compound  space group  functional  SC transition temperature (mu star = 0.10) [K]  SC transition temperature (mu star = 0.16) [K]
Ca3Ni7Zn2  R-3m  r2SCAN meta-GGA  0.00  0.00
D023-Ga3Zr  -  r2SCAN meta-GGA  0.00  0.00
CsCl-type TlLa  -  PBEsol+SOC  0.43  0.11
RhMg2  I4/mmm  r2SCAN meta-GGA  0.00  0.00